Simulation summary

Na4OsO5 (I4); HSE; largest unsigned sphere-projected magnetic moment among osmium sites 0.83 μ_B; largest unsigned sphere-projected magnetic moment among oxygen sites 0.13 μ_B
Ni3TiSn2(PO4)6 (R3); HSE; largest unsigned sphere-projected magnetic moment among nickel sites 1.73 μ_B
Rb2GaTiCl6 (C2/m); HSE; largest unsigned sphere-projected magnetic moment among titanium sites 0.83 μ_B
ZnMn3O7 (R-3); HSE; largest unsigned sphere-projected magnetic moment among manganese sites 2.62 μ_B
Mg6FeO8 (Fm-3m); HSE; largest unsigned sphere-projected magnetic moment among iron sites 1.90 μ_B
bismuth ferrite (BiFeO3) (R-3); HSE; largest unsigned sphere-projected magnetic moment among iron sites 4.05 μ_B; largest unsigned sphere-projected magnetic moment among oxygen sites 0.17 μ_B; vs experimental value: BiFeO3 (perovskite, R3c): ordered moment 3.7 μB (for Fe, neutron diffraction)
Cu3V2F12·12H2O (P-1); HSE; largest unsigned sphere-projected magnetic moment among vanadium sites 1.53 μ_B; largest unsigned sphere-projected magnetic moment among copper sites 0.81 μ_B
CeAc2NiO6 (C2/m); HSE; largest unsigned sphere-projected magnetic moment among nickel sites 1.71 μ_B